Computed values

## GaY5N6 (P-6m2)
PBEsol results
unit cell volume (Z = 1): 191.6 Å³

## WMoS6 (P4mm)
r²SCAN results
cell volume V (8 atoms): 240.4 Å³

## SrCuCrF6 (P-1)
r²SCAN+U results
cell volume (36 atoms): 475.6 Å³

## NbNi2Si2 (I4/mmm)
r²SCAN results
unit cell volume (Z = 2): 127.6 Å³
volume per atom: 12.76 Å³

## MnNi6Ga (P-6m2)
PET-OMat-S (machine-learned potential) results
unit cell volume (8 atoms): 90.78 Å³
volume per atom: 11.35 Å³

## LaRuGe (P4/nmm)
r²SCAN results
unit-cell volume: 133.1 Å³
number of formula units Z: 2

## magnesium fluoroborate (P4/nnc)
r²SCAN results
unit cell volume: 249.9 Å³
number of atoms in the cell: 22
volume per atom: 11.36 Å³

## B2 cobalt monoaluminide (Pm-3m)
optB88-vdW results
volume of the conventional unit cell: 23.02 Å³
number of formula units Z: 1
volume per atom: 11.51 Å³